DFT results

r2SCAN predicts that In3 Mg1 Sn4 [P4/mmm] has an energy above the convex hull of 119 meV atom⁻¹, a cohesive energy of the solid of 2.67 eV per atom, a density of states at the Fermi level of 0.44 per eV per atom, a bare electronic specific heat coefficient γ of 8.32 mJ/(mol K²), a mass per unit volume of 6.73 g/cm3 and a ΔHf (incl. SOC) of 0.072 eV per atom.
PBEsol+DMFT predicts that N1 Nb1 Si1 W1 [Pmm2] has a Sommerfeld coefficient γ of 3.488 mJ/(mol K²).
r2SCAN gives Co5 La12 Sn1 [Immm] an energy above the convex hull of 42 meV atom⁻¹, a cohesive energy of the solid of 4.25 eV per atom, a density of states at the Fermi level of 0.67 per eV per atom, a bare electronic specific heat coefficient γ of 28.4 mJ/(mol K²), a mass per unit volume of 6.81 g/cm3 and a ΔHf (incl. SOC) of -0.136 eV per atom.
r2SCAN+rVV10 gives Ba4PbBr3 [I4/mmm] an energy above the convex hull of 17 meV atom⁻¹, a cohesive energy of the solid of 3.76 eV per atom, a density of states at the Fermi level of 0.33 per eV per atom, a bare electronic specific heat coefficient γ of 6.32 mJ/(mol K²), a mass per unit volume of 5.31 g/cm3 and a ΔHf (incl. SOC) of -1.711 eV per atom.
r2SCAN predicts that Ge1 Mn1 Ni2 [P4/mmm] has an energy above the convex hull of 50 meV atom⁻¹, a cohesive energy of the solid of 4.36 eV per atom, a density of states at the Fermi level of 0.44 per eV per atom, a bare electronic specific heat coefficient γ of 4.12 mJ/(mol K²) and a mass per unit volume of 8.40 g/cm3.
PBEsol+DMFT gives Ba2 Cu1 O3 [Immm] (uniaxial strain ε = -0.5% along [001]) a Sommerfeld coefficient γ of 1.980 mJ/(mol K²).
PBEsol gives AuHg2InTe4 [I-42m] a frequency of the lowest Γ-point optical mode (negative values denote imaginary frequencies) of 21.94 1/cm, an average linear CTE at 300 K of 5.247 ppm/K, a Grüneisen γ(300 K) of 0.598, a Cp(300 K) of 196.00 J/(mol K) and an absolute entropy at 298.15 K of 409.36 J/(mol K).
Measurements on O2 Si1 (phase not stated) find a standard entropy of 41.46 J/(mol K) (298 K). a learned potential, harmonic, on a structure that the potential relaxed and DFT didn't gives O2 Si1 [Ia-3] a MLIP ratio of the top to the bottom of the first phonon gap (1 if gapless) of 1.08, a vibrational zero-point energy calculated with a machine learning force field of 106.9 meV atom⁻¹ and a vibrational contribution to the entropy at T = 298 K (ML potential) of 41.1 J/(mol K).